First-principles data

Formula, Space group, System, lab value, Method, Remark, Result
Zr2MoGa, P4/mmm, -, -, DFT (r2SCAN), -, "ε″ (interband, 0.5 eV) 57; ε″ (interband, 0.75 eV) 38; ε″ (interband, 1 eV) 24; ε″ (interband, 1.25 eV) 21; ε″ (interband, 1.5 eV) 22; ε″ (interband, 2 eV) 27"
α-PbO2-type SnO2, Pbcn, "Ga on Sn's site, in the growth that favours it most", -, r²SCAN with HSE06 band edges, further charges may be stable, "E_f(q = 0, E_F = E_VBM) 2.06 eV; E_f(q = -1, E_F = E_VBM) 3.43 eV"
Rb2DyYTe4, P2/m, -, -, r²SCAN+rVV10, -, electron effective mass 0.51 m0
LaY2Fe, Pnma, -, -, DFT (r2SCAN), -, principal EFG component V_zz at the Fe site 4.72 ×10²¹ V/m²; asymmetry parameter η of the Fe EFG tensor 0.12
hcp osmium, -, -, "electron–phonon coupling constant = 0.39 (by McMillan's formula), superconducting temperature = 0.65 K (hexagonal)", PBEsol + SOC, -, λ 0.40; share of the total EPC constant due to the three lowest-frequency phonon branches 55 %; superconducting T_c 0.42 K; superconducting Tc from anisotropic theory 0.45 K; critical temperature T_c estimated with McMillan's equation 0.47 K; Allen–Dynes T_c 0.47 K
CoZrSi, Pnma, "(010) biaxial strain, ε = +1.2%", -, DFT (r2SCAN), -, a 6.531 Å; unit-cell edge length b 3.808 Å; unit cell dimension c 7.161 Å; ρ_calc 6.648 g/cc; average nearest-neighbor distance 2.453 Å; shortest bond length from Si to its first coordination sphere 2.320 Å
RaTiO3, P63/mmc, (11-26) surface, -, r²SCAN+rVV10, -, γ_surf 1.20 J m-2
AuPdZrSc, F-43m, -, -, DFT (r2SCAN), -, Sc 3d PDOS at E_F (states/eV/Sc atom) 0.95; Zr 4d PDOS at E_F (states/eV/Zr atom) 1.50; Pd 4d PDOS at E_F (states/eV/Pd atom) 0.26; Au 5d PDOS at E_F (states/eV/Au atom) 0.13